First-principles data

Compound  Symmetry  Method  Result
CoPtH2  R-3m  r²SCAN  cell volume (hexagonal axes, 12 atoms) 101.3 Å³
LaIrGe3  I4mm  r²SCAN  volume of the conventional unit cell (Z = 2) 199.9 Å³
Co2MnGa  Pm-3m  r²SCAN  unit cell volume 187.1 Å³; number of formula units Z 4
Zr4OsRu3Fe4Sn4  P-43m  PBEsol  volume of the conventional unit cell 249.2 Å³; number of formula units Z 1
SrLaNiO4  P4/mmm  r²SCAN  unit cell volume (Z = 2) 181.4 Å³
MgInGaO4  Imma  PBEsol  unit cell volume (Z = 4) 325.9 Å³
Sc2CuSe  Cmcm  r²SCAN  conventional cell volume (Z = 4) 305.6 Å³; volume per atom 19.10 Å³
gamma'-MoC  P63/mmc  revTPSS  volume of the conventional unit cell (Z = 4) 82.72 Å³; volume per atom 10.34 Å³
Ag6Cl5I  Cmmm  PET-OMAD-S (machine-learned potential)  unit cell volume (Z = 2) 514.4 Å³
SrHgSnS4  Ama2  r2SCAN+rVV10  unit cell volume 722.7 Å³; number of atoms in the cell 28
PtHgCd2  Fm-3m  r2SCAN+rVV10  cell volume V 297.9 Å³; number of formula units Z 4
MgCdS2  P3m1  PBEsol  conventional cell volume 94.76 Å³; number of formula units Z 1